Computed values

At the HSE06 level, Al_Ga in a-In–Ga–Zn–O (14.3 at.% In, 14.3 at.% Ga, 14.3 at.% Zn and 57.1 at.% O) (remark: this method missed its lab check; a learned potential made the glass) shows a standard deviation over sites of the vertical charge transition level above the VBM, charge +1 to 0 of 0.29 eV.
At the r2SCAN+rVV10 level, Ag2 Au1 Sn1 Te4 (space group I-42m, #121) shows a mean atoms-in-molecules (AIM) basin volume for Ag of 24.8 Å^3, a mean atoms-in-molecules (AIM) basin volume for Au of 28.9 Å^3, a mean atoms-in-molecules (AIM) basin volume for Sn of 26.9 Å^3 and a mean atoms-in-molecules (AIM) basin volume for Te of 37.2 Å^3.
According to r2SCAN+rVV10, Ba1 Cl8 H2 Pd1 (space group P-1, #2) has a minimum hydrogen–chlorine bond distance d_min of 1.33 Å, a minimum palladium–chlorine bond distance d_min of 2.32 Å and a minimum barium–chlorine bond distance d_min of 3.18 Å.
At the PBEsol level, cubic perovskite BaNpO3 shows a G_VRH of 56.12 GPa, a modulus of elasticity (Hill average) of 147.3 GPa, a single-crystal elastic constant C11 of 239.8 GPa, a single-crystal elastic constant C12 of 76.26 GPa, a single-crystal elastic constant C44 of 43.43 GPa and a Poisson's ratio νH in the Hill approximation of 0.312.